Computed values

Calculations on trigonal Cu2SrTe2 [P-3m1, No. 164] with BEEF-vdW (remark: doubtful) yield an average electron effective mass of 0.25 m0. Calculations on monoclinic Ba2P6O17 [P21, No. 4] with DFT (r2SCAN) yield an average electron effective mass of 0.53 m0. Calculations on C2H12N6O6S2Zn [Fdd2] with r2SCAN+rVV10 yield an average electron effective mass of 1.60 m0. With r2SCAN+rVV10, we obtain for monoclinic C9H6BrClO [P21/c, No. 14] an average electron effective mass of 2.50 m0. Calculations on monoclinic UScCa2S6 [P21/c, No. 14] with DFT (r2SCAN) yield an average electron effective mass of 3.30 m0. Calculations on tetragonal TaCs2OI4Br [I4mm, No. 107] with DFT (PBEsol) (remark: doubtful) yield an average electron effective mass of 0.72 m0. Calculations on orthorhombic VNO2F6 [Cmmm, No. 65] with r2SCAN+D3(BJ)-ATM (remark: doubtful) yield an average electron effective mass of 8.83 m0. With hybrid DFT (HSE06), we obtain for ZnSiO3 [R3c] an average electron effective mass of 0.34 m0. Calculations on triclinic C14H9Cl3N2OS [P-1, No. 2] with r2SCAN+rVV10 yield an average electron effective mass of 16.00 m0. Calculations on monoclinic C6Cl2N2S4 [P21/c, No. 14] ((001)-plane biaxial strain: +2.4%, cell clamped out of plane) with r2SCAN+D3(BJ) yield an average electron effective mass of 1.66 m0. With r2SCAN+rVV10, we obtain for trigonal TlPbKBr6 [P312, No. 149] an average electron effective mass of 0.79 m0. Calculations on CsKS [Pnma] with hybrid DFT (HSE06) yield an average electron effective mass of 0.30 m0. With hybrid DFT (HSE06), we obtain for orthorhombic TiCu2BaS4 [I222, No. 23] (pressurized to 3 GPa) an average electron effective mass of 0.85 m0. With DFT (PBEsol), we obtain for Ca4MgSe5 [R-3m] an average electron effective mass of 0.41 m0. With DFT (PBEsol), we obtain for monoclinic SiO2 [Cc, No. 9] ((001)-plane biaxial strain: +1.5%, cell clamped out of plane) an average electron effective mass of 0.56 m0. Experiment gives SiO2 (amorphous) an electron mass of 0.5 m_e (film, tunnelling effective mass, thermally grown thin oxide, Fowler-Nordheim tunnelling). With DFT (r2SCAN), we obtain for tetragonal NpRb2O4 [I4/mmm, No. 139] an average electron effective mass of 2.20 m0. Calculations on triclinic MoHgCl5 [P-1, No. 2] with r2SCAN+U+rVV10 yield an average electron effective mass of 11.00 m0. With r2SCAN+rVV10, we obtain for monoclinic ZnCdSe2 [Cm, No. 8] an average electron effective mass of 0.12 m0. With r2SCAN+U, we obtain for tetragonal Ti8BaO16 [I-4, No. 82] an average electron effective mass of 4.50 m0. Calculations on rhombohedral GeAs2Se4 [R-3m, No. 166] with r2SCAN+rVV10 yield an average electron effective mass of 0.17 m0. Calculations on orthorhombic C3H5N [Pnma, No. 62] with r2SCAN+rVV10 yield an average electron effective mass of 0.94 m0. Calculations on orthorhombic SnMgSr2S5 [Cmc21, No. 36] with DFT (r2SCAN) yield an average electron effective mass of 0.32 m0. With r2SCAN+U, we obtain for FrK2CrO4 [I-42m] an average electron effective mass of 2.70 m0. Calculations on monoclinic C20H8S2 [P21/c, No. 14] (pressurized to 4.5 GPa) with HSE06+D3(BJ) yield an average electron effective mass of 2.38 m0.